{"formula": "FeNi2Al3", "sg": "P4/mmm, no. 123", "xc": "DFT-r2SCAN", "nearest neighbours (Fe–Al) [Å]": 2.47, "nearest neighbours (Ni–Al) [Å]": 2.47}
{"formula": "AgGaSiSe4", "sg": "I-4", "xc": "r2SCAN+rVV10 shifted to the HSE06 gap", "refractive index at 589 nm (across c)": 2.83, "refractive index at 589 nm (along c)": 2.80}
{"formula": "LaBrI2", "case": "S substituting for Br in a sheet, 1 in 8", "xc": "SCAN+rVV10", "calculated widest gap near the Fermi level [eV]": 2.088, "calculated gap between filled and empty levels [eV]": 0.854}
{"formula": "Ca2AgCuS2F2", "sg": "P-4m2, no. 115", "xc": "DFT-HSE06", "density [g/cm³]": 4.483, "mean distance to the nearest neighbour [Å]": 2.455, "lattice constant a [Å]": 3.874, "lattice constant c [Å]": 8.727, "mean distance from the Ca site to its 4 nearest neighbours [Å]": 2.347}
{"formula": "TiTaZrAl5", "sg": "P4/mmm, no. 123", "xc": "DFT-PBEsol", "volume [Å³/atom]": 17}
{"formula": "non-crystalline (SnO2)0.76(Ga2O3)0.117(HfO2)0.123", "xc": "r2SCAN with HSE06's shift", "remark": "a learned potential made the glass", "refractive index at 633 nm": 2.032}
{"formula": "Y2PdPt4Si3", "sg": "P-4m2, no. 115", "xc": "DFT-r2SCAN", "calculated band gap with spin-orbit coupling [eV]": 0.00}
{"formula": "stannite Cu2HgSnS4", "case": "(001) in-plane biaxial strain of -0.75%", "xc": "MACE-MPA-0 (machine-learned potential)", "lowest optical phonon at the zone centre (negative if imaginary) [cm⁻¹]": 46.08}